RPA+ on r²SCAN's orbitals predicts that vanadium hopping between interstitial positions in zinc-blende GaAs (charge state +2, unpaired electrons: 3) has a migration barrier (in all three dimensions) of 1.47 eV. r²SCAN predicts that CuGePS (space group #160) (+3.38% shear deformation between [1-100] and [11-20]) has a lowest optical phonon at the zone centre (negative if imaginary) of 76.40 cm⁻¹. vdW-DF-cx gives HfMoGe (space group #62) a magnetic moment of 0.00 μB/atom. PET-MAD-S 1.6 (machine-learned potential) predicts that PbClI (space group #129) has a formation energy of -1.13 eV/atom. HSE predicts that the nitrogen-nitrogen pair (N_{O}–N_{O}) in alpha-quartz SiO2 (space group #154) has a net spin moment (charge +1) of 1 μB, a net spin moment (charge -1) of 1 μB and a net spin moment (charge -2) of 0 μB. GGA-PBEsol gives AgNi2AlO4 (space group #121) a lowest optical phonon at the zone centre (negative if imaginary) of 48.31 cm⁻¹. r²SCAN gives cubic perovskite KMgF3 a calculated least direct gap of 8.61 eV. r²SCAN gives ZrNiSb (space group #187) a states at the Fermi level per eV per atom of its element (Zr 4d) of 1.35, a states at the Fermi level per eV per atom of its element (Ni 3d) of 0.62, a states at the Fermi level per eV per atom of its element (Sb 5s) of 0.011 and a states at the Fermi level per eV per atom of its element (Sb 5p) of 0.099. LDA predicts that WSe2 (space group #164) (external pressure of 8 GPa) has a density of states within about 0.2 eV of the Fermi level of 0.334 states/eV per atom, a mean Fermi velocity of 5.217 10⁵ m/s and an enthalpy relative to the P-6m2 structure of 141.8 meV/atom. evGW0@PBEsol gives SnBrI (space group Pnma) (+1% biaxial strain in the (001) plane) a calculated smallest direct gap of 3.428 eV. RPA+ on HSE06's orbitals gives calcium hopping between interstitial positions in monoclinic HfO2 (charge state +2) (remark: this method missed its lab check) a migration barrier (within the (-1 0 2) plane) of 2.43 eV. r²SCAN predicts that the (10-11) surface plane of MgBe2N2 (space group #164) (terminated by Be over N, from the bulk band edges) has a surface ionization energy of 4.05 eV. r²SCAN+U+rVV10 predicts that KAgCoCl6 (space group #5) has a distance to the next valence band of its spin of 0.00 eV. r²SCAN gives La2Cu2O2TeSe (space group P4mm) a strongest infrared line of 292 cm-1, a strongest infrared line's intensity of 2904 km/mol, a total infrared intensity of 5558 km/mol and a highest polar longitudinal frequency of 526 cm-1. r²SCAN predicts that TiNb2Pd (space group F-43m) has an interband ε2 (0.5 eV) of 101, an interband ε2 (0.75 eV) of 95, an interband ε2 (1 eV) of 79, an interband ε2 (1.25 eV) of 62, an interband ε2 (1.5 eV) of 59 and an interband ε2 (2 eV) of 51. GGA-PBEsol predicts that HfAgPtZn (space group I-4m2) has a lowest optical phonon at the zone centre (negative if imaginary) of 90.56 cm⁻¹.